First-principles data

* MnCo2Sn [Fm-3m], As substituting for Co, 1 in 16: r²SCAN+rVV10 density of states N(E) averaged over approximately E_F ± 0.4 eV 0.349 states/eV per atom, near-E_F spin polarization 16.32 %, total spin moment m_s of the cell 46.01 Bohr magnetons, largest single-site spin moment (m_max) 3.599 Bohr magnetons
* Cu2In2Se3S [C2], (101) surface: r²SCAN E_surf 0.48 J m-2
* intermetallic Ca8Mg2Zn [C2/m, #12]: r²SCAN modulus of rigidity 9.5 GPa, E 24.9 GPa, Poisson's ratio ν 0.31, volumetric mass density 1.86 g/cm^3, bulk modulus 22.0 GPa, elastic anisotropy index Aᵁ 0.45
* tungstenite (WS2) [P63/mmc, #194], hydrogen-oxygen pair (H_i–O_S): HSE complex binding energy (Fermi level at the valence band maximum, positive = bound) 0.81 eV, complex binding energy (Fermi level in the middle of the gap, positive = bound) 0.81 eV, complex binding energy (Fermi level at the conduction band minimum, positive = bound) 0.28 eV, complex binding energy (neutral pair from neutral constituents, positive = bound) 0.61 eV
* Ni5Sb(PO4)6 [R3, #146]: r²SCAN+U principal component of the electric field gradient at the antimony site -0.47 ×10²¹ V/m², electric field gradient asymmetry η at the antimony nucleus 0.00, magnitude of the Sb quadrupole coupling constant 6.17 MHz, position of the highest-frequency peak in the antimony NQR spectrum 1.85 MHz
* chalcopyrite CdSiAs2: HSEsol average volume per atom 23.3 Å³/atom
* strontium calcium oxide Sr2CaO3 [Fddd, #70], electrons: HSE06 + SOC (S²σ/τ)_max at T = 300 K 11 ×10¹⁰ W/(m K² s), (S²σ/τ)_max at T = 600 K 30 ×10¹⁰ W/(m K² s), (S²σ/τ)_max at T = 900 K 51 ×10¹⁰ W/(m K² s)
* ordered In0.25Ga0.75P [P-4m2, #115], keeping the InAl3P4 lattice: r²SCAN harmonic mean of the directional hole effective masses 0.230 m0
* NaAlP2S6 [Fdd2, #43], temp. 300 K: r²SCAN phonon frequency at which cumulative κ_lat reaches 50% of the total 41 cm-1, phonon frequency at which cumulative κ_lat reaches 90% of the total 96 cm-1
* CuInW2O8 [C2/c], O vacancy, site 8f at 0.13 0.32 0.1, in the growth that favours it most: r²SCAN with HSE06 band edges (remark: further charges may be stable) defect formation enthalpy with the Fermi energy at midgap 2.96 eV
* gallium aluminum sulfide GaAlS3 [Cmc21, #36], sheet, 1L nanosheet: PET-OMat-S+D3(BJ) (machine-learned potential) cleavage energy 0.33 J m-2
* Na2CoFeF8 [Cmmm]: r²SCAN+U energy above the convex hull 24 meV per atom, volumetric mass density 3.41 g/cm^3
* lanthanum scandium germanide LaSc2Ge4 [Immm, #71]: r²SCAN C11 164 GPa, C12 46.1 GPa, C13 58.1 GPa, C22 137 GPa, C23 52.4 GPa, C33 103 GPa
* Fm-3m NiSi2(111) on P63mc Ru7B3(0001): r²SCAN+rVV10 work of separation W_sep 4.67 J m-2, shortest nearest-neighbour distance across the interface 2.40 Å, contact potential difference Φ(NiSi2) − Φ(Ru7B3) -0.167 eV
* cadmium osmium bromide CdOsBr6 [R-3, #148]: r²SCAN calculated VBM–CBM gap 0.00 eV
* zinc-blende CdTe [F-43m], electrons: r²SCAN + SOC Seebeck coefficient S at T = 300 K and doping concentration 1e+18 cm⁻³ -193 μV K⁻¹, Seebeck coefficient S at T = 300 K and doping concentration 1e+19 cm⁻³ -63 μV K⁻¹
* strontium bismuth selenide SrBi2Se4 [R-3m, #166]: r²SCAN shifted to the HSE06 gap + SOC n_⊥c (λ = 589 nm) 4.01, real part of the refractive index for E ∥ c at 589 nm 3.87
* cesium neptunium sulfide Cs3NpS4 [Cmmm, #65]: r²SCAN+rVV10 shifted to the HSE06 gap static refractive index n(0) 2.25, ε_inf 5.06, n(589 nm) 2.16, Δn(λ → ∞) 0.280, 589 nm birefringence 1.295, threshold energy for direct absorption of 1 per micrometer 1.70 eV
* ZnGa6Al [C2/m]: r²SCAN ħω_p (intraband, unscreened) 9.13 eV, lowest bare plasma energy over all polarisations 7.15 eV, lowest plasmon energy 13.74 eV, plasmonic FOM (−Re ε/Im ε) at 633 nm 1.7, absorptance averaged over the solar spectrum in the opaque limit 14 %, luminous transmittance of a 10 nm thick film 9 %
* L12 NbRh3: SCAN density of states N(E) averaged over approximately E_F ± 0.4 eV 0.548 states/eV per atom
* CaMg2Rh2 [P4/mbm]: r²SCAN imaginary part of the dielectric constant due to interband transitions at 0.5 eV 46, imaginary part of the dielectric constant due to interband transitions at 0.75 eV 47, imaginary part of the dielectric constant due to interband transitions at 1 eV 37, imaginary part of the dielectric constant due to interband transitions at 1.25 eV 27, imaginary part of the dielectric constant due to interband transitions at 1.5 eV 19, imaginary part of the dielectric constant due to interband transitions at 2 eV 15
* cesium thallium gallium fluoride Cs2TlGa3F12 [R-3m, #166]: r²SCAN principal component of the electric field gradient at the cesium site -5.28 ×10²¹ V/m², electric field gradient asymmetry η at the cesium nucleus 0.00, magnitude of the Cs quadrupole coupling constant 0.438 MHz, position of the highest-frequency peak in the cesium NQR spectrum 0.094 MHz, principal component of the electric field gradient at the thallium site 4.03 ×10²¹ V/m², electric field gradient asymmetry η at the thallium nucleus 0.00
* Zr3RhGa3Ge2 [P-62m]: r²SCAN wavelength of the reflectance dip 520 nm, reflectivity at the bottom of the spectral dip 47 %
* SiTeS [C2/m, #12]: r²SCAN (remark: with spin-orbit coupling) E_hull (compound itself excluded from the hull) 31 meV per atom
* barium arsenide BaAs2 [P21/m, #11]: r²SCAN density of states N(E) averaged over approximately E_F ± 0.2 eV 0.187 states/eV per atom
* intermetallic CuSn4 [I4/mmm, #139]: r²SCAN average QTAIM charge of Cu -0.24 e, average QTAIM charge of Sn 0.06 e
* Ti2NiAu [P4mm], -1.2% biaxial strain in the (100) plane: MACE-MPA-0 (machine-learned potential) strain energy E_s 2.254 meV per atom, direction-averaged in-plane stress σ_ip (positive for tension) -1.966 GPa
* intermetallic La2Mg12Ag7 [P-6, #174]: r²SCAN formation energy -0.18 eV atom⁻¹
* CuAu-I In0.5Al0.5As, vacancy on the arsenic sublattice: HSE (remark: further charges may be stable) (+1/-1) transition level above the valence band 1.17 eV, (+1/-1) transition level below the conduction band 0.35 eV
* InP0.378Sb0.622 [F-43m, #216], random alloy: r²SCAN+rVV10 average volume per atom 30.9 Å³/atom
* cesium scandium tin chloride CsScSn2Cl8 [P-3, #147]: r²SCAN+rVV10 energy above the convex hull 41 meV per atom, E_coh per atom 3.71 eV atom⁻¹, volumetric mass density 3.30 g/cm^3, formation enthalpy with spin-orbit coupling -1.833 eV atom⁻¹
* CrMn2Al5 [I4/mmm]: SevenNet-l3i5 (machine-learned potential) formation energy -0.21 eV atom⁻¹